Calculated properties

Calculations on Ca4LaGa5 (space group P4/mmm) with r²SCAN yield a worst-axis ρ_0λ of 17.1 ×10⁻¹⁶ Ω m².
With r²SCAN, we obtain for rhombohedral Fe3Al13 (space group R3c) a worst-axis ρ_0λ of 42.9 ×10⁻¹⁶ Ω m².
Calculations on orthorhombic Ta2W3Mo (space group Cmmm) with r²SCAN yield a worst-axis ρ_0λ of 10.6 ×10⁻¹⁶ Ω m².
With r²SCAN, we obtain for Zr6PdPt (space group I4/mmm) a worst-axis ρ_0λ of 21.2 ×10⁻¹⁶ Ω m².
With r²SCAN, we obtain for orthorhombic BaMg3Pd2 (space group Cmcm) a worst-axis ρ_0λ of 26.6 ×10⁻¹⁶ Ω m².
Calculations on Sc3ZnAl2 (space group P4/mmm) with r²SCAN yield a worst-axis ρ_0λ of 27.9 ×10⁻¹⁶ Ω m².
Calculations on Mg4Sb2N (space group I4/mmm) with r²SCAN yield a worst-axis ρ_0λ of 29.9 ×10⁻¹⁶ Ω m².
With r²SCAN, we obtain for IrPt6Zn (space group C2/m) a worst-axis ρ_0λ of 11.3 ×10⁻¹⁶ Ω m² and a transport spin polarisation of 5 %.
Calculations on Y5TeSe5 (space group C2/m) with r2SCAN+rVV10 yield a worst-axis ρ_0λ of 31.2 ×10⁻¹⁶ Ω m².
Calculations on orthorhombic LaCu3 (space group Pnma) with r²SCAN yield a worst-axis ρ_0λ of 30.3 ×10⁻¹⁶ Ω m².
Calculations on KAg2AmTe4 (space group I4mm) with r2SCAN+rVV10 yield a worst-axis ρ_0λ of 486 ×10⁻¹⁶ Ω m² and a transport spin polarisation of -45 %.
With r²SCAN, we obtain for trigonal Ba3GaSb2O9 (space group P-3m1) a worst-axis ρ_0λ of 135 ×10⁻¹⁶ Ω m².
Calculations on tetragonal Y2Pd4Ga3Sn (space group P-4m2) with r²SCAN yield a worst-axis ρ_0λ of 26.5 ×10⁻¹⁶ Ω m².
With r²SCAN, we obtain for tetragonal HfNbPd (space group P4/nmm) a worst-axis ρ_0λ of 14.7 ×10⁻¹⁶ Ω m².
Calculations on monoclinic Ba2Pd6GaSi (space group C2/m) with r²SCAN yield a worst-axis ρ_0λ of 32.1 ×10⁻¹⁶ Ω m².
Calculations on monoclinic Cu6Au3Ge (space group P21/m) with r²SCAN yield a worst-axis ρ_0λ of 17.9 ×10⁻¹⁶ Ω m².